crystal	space group	system	functional	remark	result	lab value
PdRb2Cl2F4	I4/mmm	-	r2SCAN	-	average QTAIM atomic volume of Rb 26.2 Å3; average QTAIM atomic volume of Pd 11.0 Å3; average QTAIM atomic volume of Cl 28.0 Å3; average QTAIM atomic volume of F 15.6 Å3	-
OsNdSr2O6	C2/m	-	r2SCAN	4f moments left out	maximum on-site magnetic moment 1.39 Bohr magnetons; saturation magnetic polarisation Js 0.00 T; lowest energy among non-FM spin configurations, referenced to FM -42 meV per magnetic atom	-
LaMgON	Pca21	-	r2SCAN + SOC	-	r2SCAN Eg w/ SOC 1.80 eV	-
F-43m CdS(100) on P63/mmc MoTe2(0001)	-	-	r2SCAN+rVV10 with HSE06 band edges	-	valence-band edge of CdS above that of MoTe2 -0.692 eV; conduction-band edge of CdS above that of MoTe2 0.210 eV	the interface of MoTe2 with CdS (wurtzite): valence band offset 0.9 eV (MoTe2's edge is the higher, textured CdS(0001) film on MoTe2(0001), photoemission)
ZnSnF6 (01-12) with a Mo5Ge3 (101) overlayer	-	-	r2SCAN+rVV10	this method failed a lab check: work of separation	W_sep 1.36 J/m2	-
TaZr2ScC4	P2/m	-	r2SCAN	-	Ta–C nearest-neighbor distance 2.25 Å; Sc–C nearest-neighbor distance 2.31 Å; Zr–C nearest-neighbor distance 2.31 Å	-
Al3Zn2AuY3	P-62m	fixed Y3NiZn2Al3 cell	r2SCAN	-	density of states within about 0.2 eV of the Fermi energy 0.402 states/eV per atom	-
PbSi4C	Imm2	-	PET-OMat-S (machine-learned potential)	without LO-TO splitting	highest phonon wavenumber at q = 0 (without LO–TO splitting) 580 cm-1	-
SbOF	Pbca	-	r2SCAN+rVV10	-	electron effective mass m* (in-plane) 0.77 m_e; DOS effective mass md* of the conduction band 0.78 m_e; effective density of states in the conduction band at room temperature 1.7e+19 per cm³; energy of the next conduction band above the lowest one 0.32 eV; hole effective mass 3.1 m_e; intralayer hole effective mass 2.9 m_e	-
InGeSe	R-3m	-	HSE06	-	theoretical bandgap 0.7 eV	-
Sr2Pr3Nb3O14	C2	-	r2SCAN	-	formation enthalpy -3.3 eV/atom	-
PdNi3Zr4	Pmm2	-	r2SCAN	-	worst-axis resistivity scaling figure of merit ρ0 × λ 21.5 ×10⁻¹⁶ Ω m²	-
ordered In0.75Al0.25P0.5As0.5	P3m1	uniaxially strained by -4.5% along [1-100], zero transverse strain	r2SCAN	-	total energy per atom referenced to zero strain 19.32 meV per atom; σ (uniaxial, tension positive) -5.466 GPa	-
Bi2Nb3	R-3m	-	r2SCAN	-	net magnetic moment μ 0.0 μ_B/atom	-
(101) VMgO3 surface	Cmcm	outermost layer VMgO3, subsurface VMgO3	r2SCAN	-	local moment on the vanadium atoms nearest the surface 0.66 Bohr magnetons	-
Ru5Sc6Si	Cmmm	-	r2SCAN	-	mean atoms-in-molecules (AIM) charge on Sc 1.49 e; mean atoms-in-molecules (AIM) charge on Ru -1.52 e; mean atoms-in-molecules (AIM) charge on Si -1.32 e	-